First-principles data

* FeB-type manganese monoboride: DFT-r2SCAN unit cell volume 66.56 Å³, number of formula units Z 4
* La2 Lu1 O6 Y1 (P3m1): DFT-PBE unit cell volume (Z = 1) 148.3 Å³
* Cd2 S1 Se1 (Cm): PET-OMAD-S (machine-learned potential) volume of the unit cell (16 atoms) 422.3 Å³
* manganese arsenide (MnAs) (P6_3/mmc): DFT-PBEsol unit cell volume (Z = 2) 59.58 Å³
* brookite (titanium dioxide): SevenNet-l3i5 (machine-learned potential) unit cell volume 264.8 Å³, number of formula units Z 8
* AgZn6AlTe2S6 (Fmm2): DFT-r2SCAN unit cell volume (Z = 4) 1421 Å³
* Al1 Ca1 Ga1 Se3 Te1 (P1): DFT-PBEsol unit cell volume 191.0 Å³, number of atoms in the cell 7
* Nowotny chimney-ladder Mn15Si26: vdW-DF2 unit cell volume (Z = 4) 2083 Å³, volume per atom 12.70 Å³